## hcp Re (P63/mmc)
PBE results
remark: doubtful
DOS within ~0.2 eV of EF: 0.860 states/eV per atom

## HgZnGeS4 (I-4)
an independent-particle absorption spectrum (r2SCAN, shifted to HSE06's gap) results
optical anisotropy Δn (589 nm): 0.058
index of refraction n for 589 nm light: 2.58
computed absorption onset relative to the band gap: 0.04 eV